Computed values

| Compound | Symmetry | System | Functional | Remark | Result |
|---|---|---|---|---|---|
| Im$\bar{3}$m Mo(110) on top of P6$_{3}$/mmc NiAs(10$\bar{1}$0) | - | - | r2SCAN+rVV10 | - | W$_{sep}$ 3.28 J/m^2; shortest nearest-neighbor distance across the interface 2.49 Å; contact potential difference Φ(film) − Φ(substrate) -0.270 eV |
| BaAgBiS₃ | P2₁/m, No. 11 | - | HISS | doubtful | directionally averaged hole effective mass (harmonic mean) 1.426 m0 |
| tetragonal In$_{3}$ICl$_{2}$ | I4/mmm | - | r2SCAN+rVV10 shifted to the HSE06 gap | - | n$_{∞}$ 2.53; high-frequency dielectric constant 6.40; index of refraction n for 589 nm light 2.91; long-wavelength birefringence 0.050; birefringence value (Δn) at λ = 589 nm 0.195; lowest photon energy with direct absorption coefficient α$_{dir}$ ≥ 1 μm⁻¹ 1.52 eV |
| orthorhombic PaNCl | Pmmn | - | r2SCAN+rVV10 shifted to the HSE06 gap | - | calculated absorption onset energy minus bandgap 0.26 eV; lowest photon energy with direct absorption coefficient α$_{dir}$ ≥ 10 μm⁻¹ 1.61 eV; direct-transition absorption coefficient α(589 nm) 32 per μm; ideal solar conversion efficiency of a 0.5 micron thick PV cell without phonon-assisted absorption 24.1 % |
| double-layer ZnPS$_{3}$ | - | - | r2SCAN+rVV10 | this method failed a lab check: work of separation | work of separation W$_{sep}$ 0.256 J/m^2 |
| Fm$\bar{3}$m TiN(100) on top of Fm$\bar{3}$m Pb(111) | - | - | r2SCAN+rVV10 | - | W$_{sep}$ 0.851 J/m^2; shortest nearest-neighbor distance across the interface 3.17 Å; contact potential difference Φ(film) − Φ(substrate) -0.794 eV |
| monoclinic InAuAg$_{4}$ | C2/m | - | r²SCAN | - | per-atom electron population of the occupied Ag(4d) states 9.8; Ag 4d-band center vs. E$_{F}$ (occupied states) -4.97 eV; per-atom electron population of the occupied Au(5d) states 9.7; Au 5d-band center vs. E$_{F}$ (occupied states) -4.56 eV; per-atom electron population of the occupied In(5s) states 1.4; In 5s-band center vs. E$_{F}$ (occupied states) -6.07 eV |
| RbMnBr3 | P63cm | - | r2SCAN+U+rVV10 | - | bulk modulus B$_{0}$ 19 GPa |
| trigonal ZnKNaS$_{2}$ | P3m1 | - | HSE06 | doubtful | directionally averaged hole effective mass (harmonic mean) 1.907 m0 |
| beta-Ga$_{2}$O$_{3}$ | - | complex formed by S at the O position and Li at the Ga position | r²SCAN | Li_Ga–S_O(+4) has rearranged away from the named sites; S_O(+4) may not be converged; the host may rearrange around S_O(+4) | binding energy E$_{b}$ (> 0 is attractive) for ($\mathrm{Li_{Ga}}$–$\mathrm{S_{O}}$)$^{••••}$ from $\mathrm{Li_{Ga}}^{×}$ + $\mathrm{S_{O}}^{••••}$ 6.09 eV |
| cubic Cu$_{4}$ScMg | F$\bar{4}$3m | +2% uniaxial deformation along [111], cell otherwise fixed | OFR2 | - | DOS near E$_{F}$ (about ±0.2 eV) 0.521 states/eV per atom; strain energy per atom 2.990 meV per atom; longitudinal stress in uniaxial tension (+) or compression (−) 4.056 GPa |
| LT-TiTbGe | - | - | r²SCAN | - | PDOS(E$_{F}$) of terbium 5d orbitals per eV per atom of Tb 0.50; PDOS(E$_{F}$) of titanium 3d orbitals per eV per atom of Ti 0.45; PDOS(E$_{F}$) of germanium 4s orbitals per eV per atom of Ge 0.003; PDOS(E$_{F}$) of germanium 4p orbitals per eV per atom of Ge 0.10 |